Simulation summary

Formula	Space group	Functional	Result
Cu2CoSnS4	I-42m	B3LYP	unit cell volume (Z = 2) 334.7 Å³; volume per atom 20.92 Å³
V2NiO6	P21/c	r2SCAN	volume of the conventional unit cell (18 atoms) 181.1 Å³
Th3P4-type La3Te4	-	r2SCAN+rVV10	unit-cell volume (28 atoms) 900.8 Å³
PtP3	Im-3	r2SCAN	unit cell volume (32 atoms) 540.2 Å³
InAuAg4	Cmmm	r2SCAN	cell volume V (12 atoms) 216.4 Å³
modified-fluorite RuO2	-	SCAN	unit-cell volume 114.0 Å³; number of atoms in the cell 12
CaSrBa2	F-43m	AM05+SOC	unit cell volume (16 atoms) 847.9 Å³
VAg2I3O11	Pbca	LDA	unit cell volume 1761 Å³; number of atoms in the cell 136
CuTlKCl3	Cmcm	optB86b-vdW	unit-cell volume (24 atoms) 612.7 Å³
IrBaTe3	Pnma	r2SCAN	unit cell volume (20 atoms) 613.4 Å³; volume per atom 30.67 Å³
Rb4GeP4S12	C2/c	BEEF-vdW	volume of the conventional unit cell (Z = 4) 2534 Å³
TlRuIrSc3	I4/mmm	HISS	conventional cell volume 442.7 Å³; number of atoms in the cell 24